Simulation summary

Within DFT-r2SCAN, HfTa2WO10 (space group P4mm, no. 99) is found to have a unit cell volume of 201.2 Å³ and a number of formula units Z of 1.
Within DFT-r2SCAN, CsAuBr6 (space group R-3, no. 148) is found to have a unit cell volume (hexagonal axes) of 809.8 Å³ and a number of formula units Z of 3.